Computed values

α-lithium antimonide
functional: PET-OMat-S (machine-learned potential)
cell volume (Z = 2): 158.4 Å³
volume per atom: 19.80 Å³

CsK2TlCl4 in P2/m
functional: hybrid DFT (HSE06)
cell volume (Z = 1): 282.8 Å³

CaRhIn in Pnma
functional: DFT (r2SCAN)
cell volume: 261.6 Å³
number of atoms in the cell: 12

Li3Mg2OsO6 in C2/m
functional: DFT (r2SCAN)
cell volume: 221.0 Å³
number of atoms in the cell: 24
volume per atom: 9.210 Å³

Sc2Al3InN6 in P1
functional: DFT-PBEsol
cell volume (12 atoms): 148.9 Å³

BeZn3Se4 in R3m
functional: DFT-PBEsol
cell volume (hexagonal axes): 503.7 Å³
number of atoms in the cell: 24

CaHgBr2 in R-3m
functional: PET-OMat-S (machine-learned potential)
cell volume (hexagonal axes, 12 atoms): 499.2 Å³
volume per atom: 41.60 Å³

simple cubic antimony
functional: rSCAN
cell volume (1 atom): 29.60 Å³